Crystal, Space group, Theory, Result
Ti2AuNi3Al2, P-4m2, r²SCAN, volume of the unit cell (8 atoms) 108.2 Å³
Rb₃Cu₂FeCl₉, P3̄m1, r2SCAN+U, volume of the unit cell 357.3 Å³; number of formula units Z 1
MgCdTe₂, P4̄m2, r2SCAN+D4, volume of the unit cell (4 atoms) 136.3 Å³
monoclinic zirconium oxide, -, PBE0, volume of the unit cell (12 atoms) 140.5 Å³; volume per atom 11.71 Å³
WMo, Cmmm, SCAN, volume of the unit cell 62.56 Å³; number of formula units Z 2
BiTeF, P6₃mc, r²SCAN, volume of the unit cell (Z = 2) 167.7 Å³
BePb₃S₄, P4̄3m, DFT-LDA, volume of the unit cell (Z = 1) 217.4 Å³
LaPd₅P, P4/mmm, PET-OMat-S (machine-learned potential), volume of the unit cell (Z = 1) 122.6 Å³; volume per atom 17.52 Å³
Bi₃SbS₂TeSe₃, Cm, r2SCAN+rVV10, volume of the unit cell 572.7 Å³; number of formula units Z 2
Co₂ZrSi₂, Fmmm, GGA-PBEsol, volume of the unit cell 263.1 Å³; number of atoms in the cell 20; volume per atom 13.15 Å³
HoPS₄ (holmium thiophosphate), I4₁/acd, r²SCAN, volume of the unit cell 2173 Å³; number of atoms in the cell 96
Pt₃Cd₂, P3̄m1, DFT-LDA, volume of the unit cell 80.06 Å³; number of formula units Z 1
Cd2SF2, P-3m1, r2SCAN+rVV10, volume of the unit cell (5 atoms) 78.80 Å³
V₂Cu, P3̄m1, GGA-PBEsol, volume of the unit cell 75.87 Å³; number of formula units Z 2
Sc₉ZrAl₂, P4/mmm, r²SCAN, volume of the unit cell (Z = 1) 272.5 Å³
Rh₃Sn, Fmmm, SCAN+rVV10, volume of the unit cell (Z = 4) 238.0 Å³; volume per atom 14.87 Å³
PtRh₂, Cmcm, PET-OMAD-S (machine-learned potential), volume of the unit cell (12 atoms) 167.9 Å³
In2Al5PAs6, Cm, GGA-PBE, volume of the unit cell 690.6 Å³; number of atoms in the cell 28; volume per atom 24.67 Å³
Ti₂PtSi₂, P4/mbm, HSE12s, volume of the unit cell 144.5 Å³; number of atoms in the cell 10; volume per atom 14.45 Å³
LiSrBO3, P21/c, vdW-DF2, volume of the unit cell 298.6 Å³; number of formula units Z 4
WMo₂N₃, P6̄m2, PET-OMat-S (machine-learned potential), volume of the unit cell (Z = 1) 61.45 Å³; volume per atom 10.24 Å³
HfZr₅Ga₃N₃, Cm, r²SCAN, volume of the unit cell 384.6 Å³; number of atoms in the cell 24
Mg₅Au₂Zn₅, Pm, GGA-PBEsol, volume of the unit cell 213.6 Å³; number of formula units Z 1
In₅As₂Sb₃, I4̄m2, DFT-LDA, volume of the unit cell 629.0 Å³; number of formula units Z 2; volume per atom 31.45 Å³
Ca₂AlVO₅, Ima2, r²SCAN, volume of the unit cell (36 atoms) 428.8 Å³
CoNi8Cu6, P-3m1, r²SCAN, volume of the unit cell 326.4 Å³; number of formula units Z 2
PbSi₆CGe₆, R3m, r²SCAN, "volume of the unit cell (hexagonal axes, 42 atoms) 881.8 Å³"
Mg₂CdZnO₄, Imm2, GGA-PBE, volume of the unit cell 350.5 Å³; number of formula units Z 4
Hg4SSe2Te, P4mm, DFT-LDA, volume of the unit cell (8 atoms) 182.7 Å³
Pb₂Si₄C₅Ge, P3m1, rev-vdW-DF2, volume of the unit cell 174.3 Å³; number of formula units Z 1; volume per atom 14.52 Å³
ZrTi₃Pd₂, P4mm, r²SCAN, volume of the unit cell 101.9 Å³; number of formula units Z 1; volume per atom 16.98 Å³
MoWO₅, Amm2, GGA-PBEsol, volume of the unit cell (Z = 2) 183.2 Å³